Formula	Symmetry	Method	Result
Sr2Ir3O8	C2/m	r2SCAN	electric field gradient (EFG) V_zz at strontium nuclei -5.10 ×10²¹ V/m²; (V_xx − V_yy)/V_zz at the Sr site 0.49; Sr quadrupolar coupling constant C_Q (absolute value) 37.6 MHz; highest Sr NQR frequency 6.15 MHz
ordered TiGe0.75Si0.25	P2_1/m	r2SCAN	electric field gradient (EFG) V_zz at silicon nuclei -1.87 ×10²¹ V/m²; (V_xx − V_yy)/V_zz at the Si site 0.64
Bi2Mo3O12	C2/c	r2SCAN	electric field gradient (EFG) V_zz at bismuth nuclei 8.09 ×10²¹ V/m²; (V_xx − V_yy)/V_zz at the Bi site 0.40; Bi quadrupolar coupling constant C_Q (absolute value) 82.5 MHz; highest Bi NQR frequency 13.6 MHz
RhGe2	I4/mcm	r2SCAN	electric field gradient (EFG) V_zz at rhodium nuclei -2.43 ×10²¹ V/m²; (V_xx − V_yy)/V_zz at the Rh site 0.00; electric field gradient (EFG) V_zz at germanium nuclei 6.64 ×10²¹ V/m²; (V_xx − V_yy)/V_zz at the Ge site 0.26; Ge quadrupolar coupling constant C_Q (absolute value) 31.4 MHz; highest Ge NQR frequency 5.21 MHz
Nb2WSeS5	Cm	r2SCAN+rVV10	electric field gradient (EFG) V_zz at selenium nuclei -7.97 ×10²¹ V/m²; (V_xx − V_yy)/V_zz at the Se site 0.84
LiGa(NH2)4	P21/c	r2SCAN+rVV10	electric field gradient (EFG) V_zz at lithium nuclei -0.041 ×10²¹ V/m²; (V_xx − V_yy)/V_zz at the Li site 0.68; Li quadrupolar coupling constant C_Q (absolute value) 0.039 MHz; highest Li NQR frequency 0.021 MHz; electric field gradient (EFG) V_zz at gallium nuclei 1.30 ×10²¹ V/m²; (V_xx − V_yy)/V_zz at the Ga site 0.49
SbBO3	Cc	r2SCAN+rVV10	electric field gradient (EFG) V_zz at antimony nuclei -31.2 ×10²¹ V/m²; (V_xx − V_yy)/V_zz at the Sb site 0.07; Sb quadrupolar coupling constant C_Q (absolute value) 409 MHz; highest Sb NQR frequency 123 MHz; electric field gradient (EFG) V_zz at boron nuclei 2.63 ×10²¹ V/m²; (V_xx − V_yy)/V_zz at the B site 0.03
FrAg(NO3)2	C2/m	r2SCAN	electric field gradient (EFG) V_zz at francium nuclei -11.2 ×10²¹ V/m²; (V_xx − V_yy)/V_zz at the Fr site 0.70; electric field gradient (EFG) V_zz at silver nuclei 8.28 ×10²¹ V/m²; (V_xx − V_yy)/V_zz at the Ag site 0.97
ScRh3Zn2	P-3m1	r2SCAN	electric field gradient (EFG) V_zz at scandium nuclei 0.61 ×10²¹ V/m²; (V_xx − V_yy)/V_zz at the Sc site 0.00; Sc quadrupolar coupling constant C_Q (absolute value) 3.24 MHz; highest Sc NQR frequency 0.694 MHz; electric field gradient (EFG) V_zz at zinc nuclei -0.42 ×10²¹ V/m²; (V_xx − V_yy)/V_zz at the Zn site 0.00
LiGaThCl6	P-31c	r2SCAN+rVV10	electric field gradient (EFG) V_zz at lithium nuclei -0.016 ×10²¹ V/m²; (V_xx − V_yy)/V_zz at the Li site 0.00; Li quadrupolar coupling constant C_Q (absolute value) 0.016 MHz; highest Li NQR frequency 0.008 MHz; electric field gradient (EFG) V_zz at gallium nuclei -0.022 ×10²¹ V/m²; (V_xx − V_yy)/V_zz at the Ga site 0.00
RuIr6Zn	P4/mmm	r2SCAN	electric field gradient (EFG) V_zz at ruthenium nuclei -0.94 ×10²¹ V/m²; (V_xx − V_yy)/V_zz at the Ru site 0.00; Ru quadrupolar coupling constant C_Q (absolute value) 10.5 MHz; highest Ru NQR frequency 3.14 MHz; electric field gradient (EFG) V_zz at zinc nuclei 1.32 ×10²¹ V/m²; (V_xx − V_yy)/V_zz at the Zn site 0.00
NaAuH3	P-1	r2SCAN+rVV10	electric field gradient (EFG) V_zz at sodium nuclei 0.82 ×10²¹ V/m²; (V_xx − V_yy)/V_zz at the Na site 0.23; Na quadrupolar coupling constant C_Q (absolute value) 2.07 MHz; highest Na NQR frequency 1.04 MHz
CsIF4	I4/mcm	r2SCAN	electric field gradient (EFG) V_zz at cesium nuclei 2.77 ×10²¹ V/m²; (V_xx − V_yy)/V_zz at the Cs site 0.00; Cs quadrupolar coupling constant C_Q (absolute value) 0.229 MHz; highest Cs NQR frequency 0.049 MHz; electric field gradient (EFG) V_zz at iodine nuclei -224 ×10²¹ V/m²; (V_xx − V_yy)/V_zz at the I site 0.00
MgCrV(PO4)2(OH)2	P-1	r2SCAN+U	electric field gradient (EFG) V_zz at hydrogen nuclei 3.60 ×10²¹ V/m²; (V_xx − V_yy)/V_zz at the H site 0.07; H quadrupolar coupling constant C_Q (absolute value) 0.249 MHz; highest H NQR frequency 0.191 MHz; electric field gradient (EFG) V_zz at phosphorus nuclei -2.11 ×10²¹ V/m²; (V_xx − V_yy)/V_zz at the P site 0.36
La2AlP3	C2/c	r2SCAN	electric field gradient (EFG) V_zz at aluminum nuclei 1.41 ×10²¹ V/m²; (V_xx − V_yy)/V_zz at the Al site 0.37; Al quadrupolar coupling constant C_Q (absolute value) 5.01 MHz; highest Al NQR frequency 1.46 MHz
Mg2Pd4SnBi	R-3m	r2SCAN	electric field gradient (EFG) V_zz at bismuth nuclei 5.06 ×10²¹ V/m²; (V_xx − V_yy)/V_zz at the Bi site 0.00; Bi quadrupolar coupling constant C_Q (absolute value) 51.6 MHz; highest Bi NQR frequency 8.60 MHz
C16H16S2	P2_1/c	r2SCAN+rVV10	electric field gradient (EFG) V_zz at sulfur nuclei -24.0 ×10²¹ V/m²; (V_xx − V_yy)/V_zz at the S site 0.74; S quadrupolar coupling constant C_Q (absolute value) 40.3 MHz; highest S NQR frequency 21.9 MHz
LiNiScF6	P4_2nm	r2SCAN+U	electric field gradient (EFG) V_zz at lithium nuclei -0.047 ×10²¹ V/m²; (V_xx − V_yy)/V_zz at the Li site 0.46; Li quadrupolar coupling constant C_Q (absolute value) 0.046 MHz; highest Li NQR frequency 0.024 MHz; electric field gradient (EFG) V_zz at nickel nuclei -0.77 ×10²¹ V/m²; (V_xx − V_yy)/V_zz at the Ni site 0.31
Y2(CN2)3 (yttrium carbodiimide)	C2/m	r2SCAN	electric field gradient (EFG) V_zz at yttrium nuclei -1.98 ×10²¹ V/m²; (V_xx − V_yy)/V_zz at the Y site 0.05
CaIr3Ga4	P4/mmm	r2SCAN	electric field gradient (EFG) V_zz at calcium nuclei 3.83 ×10²¹ V/m²; (V_xx − V_yy)/V_zz at the Ca site 0.00; Ca quadrupolar coupling constant C_Q (absolute value) 3.78 MHz; highest Ca NQR frequency 0.811 MHz; electric field gradient (EFG) V_zz at gallium nuclei 1.20 ×10²¹ V/m²; (V_xx − V_yy)/V_zz at the Ga site 0.19
LaMgCu2Zn	I-4m2	r2SCAN	electric field gradient (EFG) V_zz at zinc nuclei -3.27 ×10²¹ V/m²; (V_xx − V_yy)/V_zz at the Zn site 0.00; Zn quadrupolar coupling constant C_Q (absolute value) 9.64 MHz; highest Zn NQR frequency 2.89 MHz
CsK2Cu3P2	R-3m	r2SCAN+rVV10	electric field gradient (EFG) V_zz at phosphorus nuclei 0.051 ×10²¹ V/m²; (V_xx − V_yy)/V_zz at the P site 0.00
CoIrSe6	P-1	r2SCAN	electric field gradient (EFG) V_zz at cobalt nuclei -3.25 ×10²¹ V/m²; (V_xx − V_yy)/V_zz at the Co site 0.86; Co quadrupolar coupling constant C_Q (absolute value) 33.0 MHz; highest Co NQR frequency 6.51 MHz
YCuGa3	I-4m2	r2SCAN	electric field gradient (EFG) V_zz at yttrium nuclei 3.27 ×10²¹ V/m²; (V_xx − V_yy)/V_zz at the Y site 0.00; electric field gradient (EFG) V_zz at copper nuclei -2.36 ×10²¹ V/m²; (V_xx − V_yy)/V_zz at the Cu site 0.00; Cu quadrupolar coupling constant C_Q (absolute value) 12.5 MHz; highest Cu NQR frequency 6.27 MHz
Hf2Mn3Ga	P6_3/mmc	r2SCAN	electric field gradient (EFG) V_zz at hafnium nuclei -7.78 ×10²¹ V/m²; (V_xx − V_yy)/V_zz at the Hf site 0.16; Hf quadrupolar coupling constant C_Q (absolute value) 634 MHz; highest Hf NQR frequency 136 MHz; electric field gradient (EFG) V_zz at manganese nuclei -3.44 ×10²¹ V/m²; (V_xx − V_yy)/V_zz at the Mn site 0.29
Sc2PtSb	Amm2	r2SCAN	electric field gradient (EFG) V_zz at antimony nuclei -8.65 ×10²¹ V/m²; (V_xx − V_yy)/V_zz at the Sb site 0.64; Sb quadrupolar coupling constant C_Q (absolute value) 114 MHz; highest Sb NQR frequency 31.9 MHz
Ca(HSeO3)2·H2O	P-1	r2SCAN	electric field gradient (EFG) V_zz at calcium nuclei -1.95 ×10²¹ V/m²; (V_xx − V_yy)/V_zz at the Ca site 0.06; Ca quadrupolar coupling constant C_Q (absolute value) 1.92 MHz; highest Ca NQR frequency 0.412 MHz
Rb3ScSb2Te6	C2/m	r2SCAN+rVV10	electric field gradient (EFG) V_zz at scandium nuclei 0.61 ×10²¹ V/m²; (V_xx − V_yy)/V_zz at the Sc site 0.22; Sc quadrupolar coupling constant C_Q (absolute value) 3.23 MHz; highest Sc NQR frequency 0.689 MHz; electric field gradient (EFG) V_zz at antimony nuclei -0.75 ×10²¹ V/m²; (V_xx − V_yy)/V_zz at the Sb site 0.09
Y2Au2Sn	P4_2/mnm	r2SCAN	electric field gradient (EFG) V_zz at tin nuclei 4.05 ×10²¹ V/m²; (V_xx − V_yy)/V_zz at the Sn site 0.00
Cs2ZnHfS4	Fddd	r2SCAN+rVV10	electric field gradient (EFG) V_zz at cesium nuclei 5.39 ×10²¹ V/m²; (V_xx − V_yy)/V_zz at the Cs site 0.47; Cs quadrupolar coupling constant C_Q (absolute value) 0.447 MHz; highest Cs NQR frequency 0.094 MHz; electric field gradient (EFG) V_zz at zinc nuclei -2.48 ×10²¹ V/m²; (V_xx − V_yy)/V_zz at the Zn site 0.07
Rb3AuAt2	Immm	r2SCAN+rVV10	electric field gradient (EFG) V_zz at astatine nuclei 3.65 ×10²¹ V/m²; (V_xx − V_yy)/V_zz at the At site 0.19
ZnHSe	C2/m	r2SCAN+rVV10	electric field gradient (EFG) V_zz at zinc nuclei 2.66 ×10²¹ V/m²; (V_xx − V_yy)/V_zz at the Zn site 0.01; Zn quadrupolar coupling constant C_Q (absolute value) 7.85 MHz; highest Zn NQR frequency 2.35 MHz; electric field gradient (EFG) V_zz at hydrogen nuclei 3.23 ×10²¹ V/m²; (V_xx − V_yy)/V_zz at the H site 0.01